Calculated properties

Ga3GeAs4 (space group I-42m) was studied in r²SCAN+rVV10, where its net moment equals 0.00 μB/formula unit.
MnNi7Sb2As2 (space group I4/mmm) was studied in r2SCAN, where its total spin moment equals 4.27 μB/formula unit.
Cd4Te2SeS (space group I-4) was studied in r²SCAN+rVV10, where its magnetic moment per formula unit equals 0.00 μB.
RhPd2 (space group P-3m1) was studied in r2SCAN (remark: the magnetic order is undecided), where its magnetic moment equals 0.8 μB/formula unit.
Within r2SCAN, NbV26N27 (space group P-6m2) is found to have a magnetic moment of 0.00 μB per formula unit.
Ba2GaPSe2 (space group Pnma) was studied in r2SCAN, where its net moment equals 0.00 μB/formula unit.
Within PBE+U, vanadium dioxide (space group Pca21) is found to have a total spin moment of 1.00 μB per formula unit.
Within PBEsol, NiZrO3 (space group R-3) (remark: other calculations of this phase find no net moment) is found to have a magnetic moment of 2.0 μB/formula unit.
Within r²SCAN+U, orthorhombic FeV2O4 is found to have a net magnetic moment of 0.00 μB per formula unit.
Within r2SCAN, LiTi2SiO2 (space group P63/mmc) is found to have a total spin moment of 0.00 μB per formula unit.
RbNaTa2O6 (space group R3m) was studied in r2SCAN, where its magnetic moment equals 0.00 μB per formula unit.
Pb2LaF7 (space group Cm) was studied in r2SCAN, where its magnetic moment equals 0.00 μB per formula unit.